{"formula": "monoclinic hafnia", "case": "nearest-neighbor Sn_Hf–N_i pair", "xc": "r²SCAN", "remark": "Sn_Hf–N_i(+5) may not be converged", "transition level above valence band (+5/+3) [eV]": -0.51}
{"formula": "cubic Lu2CaO4", "sg": "Fd-3m", "case": "temperature: 300", "xc": "HSE06", "lattice thermal conductivity along c at 300 K by the Boltzmann equation in HSE06 [W/(m K)]": 14.85}
{"formula": "hexagonal Al5C3N", "sg": "P6_3/mmc", "case": "Ni_Al center, 4f position, fractional coordinates 1/3, 2/3, 0.05, growth conditions that best promote this defect", "xc": "r2SCAN with HSE06 band edges", "formation energy with Fermi level at valence band top (charge +1) [eV]": 3.05, "formation energy with Fermi level at valence band top (charge 0) [eV]": 3.46, "formation energy with Fermi level at valence band top (charge -1) [eV]": 4.26, "formation energy with Fermi level at valence band top (charge -2) [eV]": 5.81, "formation energy with Fermi level at valence band top (charge -3) [eV]": 7.96}
{"formula": "TiNbPt14", "sg": "P4/mmm", "xc": "r²SCAN", "states at Fermi level with spin-orbit coupling [per eV per atom]": 0.91, "cohesive energy with spin-orbit coupling [eV/atom]": 5.62}
{"formula": "monoclinic CrIn2ZnCl6", "sg": "Cm", "xc": "HSE06", "calculated band gap [eV]": 3.28}
{"formula": "Rb3AuO(110) deposited on Sr2Ta2O7(010)", "xc": "r2SCAN+rVV10 with HSE06 band edges", "valence offset (film less substrate) [eV]": 3.37, "conduction offset (film less substrate) [eV]": -0.01}
{"formula": "hexagonal Pt6WCr", "sg": "P-6m2", "xc": "PBEsol", "remark": "doubtful: two programs disagree under PBEsol", "formation energy [eV/atom]": -0.22}
{"formula": "monoclinic SnAl2GaSe6", "sg": "C2/c", "xc": "r2SCAN+rVV10", "hole mass (at 16° from [10−1]) [m_e]": 2.0, "hole mass (at 22° from [101]) [m_e]": 2.7, "hole mass (along b) [m_e]": 4.6}
{"formula": "Mg2MnGa3", "sg": "Cmcm", "xc": "r²SCAN", "net magnetic moment [μB/atom]": 0.00}
{"formula": "tetragonal AuMoHf2", "sg": "P4/mmm", "xc": "AM05", "density of states within about 0.2 eV of the Fermi level [states/eV per atom]": 0.748, "mean Fermi velocity [10⁵ m/s]": 4.262}
{"formula": "L21 SnMnPd2", "xc": "r²SCAN", "states at Fermi level with spin-orbit coupling [per eV per atom]": 0.38}
{"formula": "amorphous Ge0.44Te0.3Sb0.2As0.06", "xc": "r2SCAN+rVV10", "remark": "a learned potential made the glass; this method failed its lab check; its conductivities tend to be low", "Allen-Feldman thermal conductivity (600 K) [W/(m K)]": 0.174}
{"formula": "monoclinic Cu7Ba5K7O12", "sg": "Cm", "case": "temperature: 300", "xc": "Boltzmann equation in PET-MAD, on a structure that the potential relaxed and DFT didn't", "share of the lattice thermal conductivity that is tunnelling between modes at 300 K by the Boltzmann equation in a learned potential [%]": 18.95, "share of the heat-carrying phonons' scattering that is by four-phonon collisions at 300 K by the Boltzmann equation in a learned potential [%]": 6.7, "free path beyond which half of the heat is carried at 300 K by the Boltzmann equation in a learned potential [nm]": 40.0, "lattice thermal conductivity along a at 300 K by the Boltzmann equation in a learned potential [W/(m K)]": 1.65, "lattice thermal conductivity along b at 300 K by the Boltzmann equation in a learned potential [W/(m K)]": 1.67, "lattice thermal conductivity along c at 300 K by the Boltzmann equation in a learned potential [W/(m K)]": 1.39}
{"formula": "TaSe2", "sg": "R-3m", "xc": "r2SCAN+rVV10", "density of states within about 0.4 eV of the Fermi level [states/eV per atom]": 0.469}
{"formula": "monoclinic Ca2P2S6", "sg": "P2_1/c", "case": "300 K", "xc": "r²SCAN", "cubic forces at classical thermal displacements percent of harmonic": 16, "four phonon percent of heat carrying phonons scattering": 14, "tunnelling percent of conductivity": 16}
{"formula": "monoclinic K2OsN3O5Cl3", "sg": "P2_1/m", "case": "189Os Mössbauer spectrum", "xc": "r²SCAN", "isomer shift against a source of ¹⁸⁹Ir (Os) [mm/s]": 0.40}
{"formula": "tetragonal Ba4SbSe2Br", "sg": "I4/mmm", "xc": "r2SCAN+rVV10", "hole mass (in the ab plane) [m_e]": 0.33, "hole mass (along c) [m_e]": 0.99}
{"formula": "orthorhombic silver bismuth telluride", "sg": "Pnma", "xc": "r2SCAN+SOC", "valence spin splitting [meV]": 0.00, "valence spin splitting coefficient α [eV Å]": 0.00, "conduction spin splitting [meV]": 0.00, "conduction spin splitting coefficient α [eV Å]": 0.00}
{"formula": "cubic In4Pt13Sc6", "sg": "Im-3m", "xc": "r²SCAN", "interband ε2 (0.5 eV)": 51, "interband ε2 (0.75 eV)": 43, "interband ε2 (1 eV)": 32, "interband ε2 (1.25 eV)": 22, "interband ε2 (1.5 eV)": 19, "interband ε2 (2 eV)": 23}
{"formula": "ScIrH3", "sg": "P-3m1", "xc": "r²SCAN", "formation energy [eV/atom]": -0.50}
{"formula": "tetragonal BiCdCs", "sg": "P4/nmm", "xc": "HSE12s", "density of states within about 0.2 eV of the Fermi level [states/eV per atom]": 0.068}
{"formula": "triclinic Mo2TlO2Cl7", "sg": "P-1", "xc": "r2SCAN+U+rVV10", "hole mass (along a) [m_e]": 1.9}
{"formula": "tetragonal Zn3Tl4F10", "sg": "I4/mmm", "xc": "r2SCAN shifted to the HSE06 gap", "refractive index at long wavelengths": 1.84, "electronic permittivity": 3.40, "refractive index at 589 nm": 1.88, "birefringence at long wavelengths": 0.003, "birefringence at 589 nm": 0.004, "Abbe number": 29}
{"formula": "triclinic C5H5N2NaO4", "sg": "P-1", "case": "n-type carriers", "xc": "HSE06+SOC", "remark": "The electrons are so heavy that they may hop rather than move in bands, which the calculation assumes", "Seebeck coefficient at 900 K (doping 1e+18 per cm³) [μV/K]": -791, "Seebeck coefficient at 900 K (doping 1e+19 per cm³) [μV/K]": -592, "Seebeck coefficient at 900 K (doping 1e+20 per cm³) [μV/K]": -393, "Seebeck coefficient at 900 K (doping 1e+21 per cm³) [μV/K]": -190}
{"formula": "triclinic Fe3Ba2O8", "sg": "P-1", "case": "300 K", "xc": "r2SCAN+U", "cubic forces at classical thermal displacements percent of harmonic": 17, "four phonon percent of heat carrying phonons scattering": 8, "tunnelling percent of conductivity": 10}
{"formula": "triclinic Mn3Cr2SnP6O24", "sg": "P1", "xc": "r2SCAN+U shifted to the HSE06 gap", "calculated onset above band gap [eV]": 0.05, "onset of direct absorption at 10 per μm [eV]": 1.77, "direct absorption at 589 nm [per μm]": 3.9, "efficiency of an ideal solar cell 0.5 μm thick by direct absorption [%]": 26.1}
{"formula": "rhombohedral InSbTe3", "sg": "R3m", "xc": "HSE06+SOC", "undoped Seebeck coefficient (a, 300 K) [μV/K]": -61, "undoped Seebeck coefficient (a, 600 K) [μV/K]": -71, "undoped Seebeck coefficient (a, 900 K) [μV/K]": -58, "undoped Seebeck coefficient (c, 300 K) [μV/K]": -144, "undoped Seebeck coefficient (c, 600 K) [μV/K]": -142, "undoped Seebeck coefficient (c, 900 K) [μV/K]": -140}
{"formula": "orthorhombic La3Ge3Si2", "sg": "Cmcm", "xc": "r²SCAN", "absorption of a small sphere in water (400 to 700 nm) [μm²/μm³]": 17, "absorption of a small sphere in water (700 to 1350 nm) [μm²/μm³]": 5.0}
{"formula": "rhombohedral WCdMg2O6", "sg": "R3", "xc": "r²SCAN", "depth of the self-trapped electron's level [eV]": 1.39, "electron self-trapping energy [eV]": 0.47, "self-trapping energy of an electron on a metal or metalloid [eV]": 0.47}
{"formula": "LaCuGeF", "sg": "P4/nmm", "xc": "r²SCAN", "width of hyperbolic range [eV]": 0.92, "mean interband ε2 from 800 to 2500 nm": 5.2}
{"formula": "monoclinic UY2Cs3Se6", "sg": "C2/m", "xc": "r2SCAN+rVV10 shifted to the HSE06 gap", "calculated onset above band gap [eV]": 0.03, "onset of direct absorption at 10 per μm [eV]": 3.90, "direct absorption at 589 nm [per μm]": 3.4, "efficiency of an ideal solar cell 0.5 μm thick by direct absorption [%]": 30.6}
{"formula": "wurtzite InP", "sg": "P63mc", "case": "holes", "xc": "HSE06+SOC", "highest power factor over relaxation time (300 K) [×10¹⁰ W/(m K² s)]": 6.5, "highest power factor over relaxation time (600 K) [×10¹⁰ W/(m K² s)]": 23, "highest power factor over relaxation time (900 K) [×10¹⁰ W/(m K² s)]": 46}